DFT results

Ba4PtTi2O10 (Cmce), (001) surface, ending in half a plane of O over TiO2, from the bulk band edges; r²SCAN; conduction band minimum below the vacuum level: 2.92 eV
orthorhombic neodymium ferrite(001) slab (Pnma), 2 O termination above O, from the bulk band edges; r2SCAN+U (remark: 4f levels left out); conduction band minimum below the vacuum level: 3.17 eV
Cu2ScO4 (I41/a), (110) surface, ending in O over 2 Cu, from the bulk band edges; r²SCAN; conduction band minimum below the vacuum level: 5.57 eV
tetragonal LaZnPO(101) slab (P4/nmm), 10.9 Å slab; HSE; conduction band minimum below the vacuum level: 1.27 eV